Computed values

Calculations on ZnSnSi2O6 in C2/c, #15 with SevenNet-0 (machine-learned potential) yield a volume of the conventional unit cell of 556.3 Å³ and a number of atoms in the cell of 40.
Calculations on post-perovskite IrCaO3 with GGA-PBEsol yield a volume of the conventional unit cell of 222.6 Å³ and a number of formula units Z of 4.
With r²SCAN, we obtain for Hg7Se2Te5 in R3m, #160 a volume of the conventional unit cell (hexagonal axes) of 1423 Å³, a number of atoms in the cell of 42 and a volume per atom of 33.88 Å³.
With r²SCAN+D3(BJ), we obtain for C31H16Br2N9 in P-1, #2 a volume of the conventional unit cell of 1381 Å³ and a number of formula units Z of 2.
Calculations on Rb4Cl3F in Pm-3m with GGA-PBEsol yield a volume of the conventional unit cell (Z = 1) of 260.8 Å³ and a volume per atom of 32.60 Å³.
With r²SCAN+U, we obtain for Mg14CoVO16 in P4/mmm a volume of the conventional unit cell of 300.2 Å³, a number of atoms in the cell of 32 and a volume per atom of 9.380 Å³.
With GGA-PBEsol, we obtain for Co4LaB4 in P42/n, #86 a volume of the conventional unit cell of 186.3 Å³ and a number of formula units Z of 2.
Calculations on Li2O3 in Pn-3m, #224 with r²SCAN+D3(BJ) yield a volume of the conventional unit cell (10 atoms) of 85.23 Å³.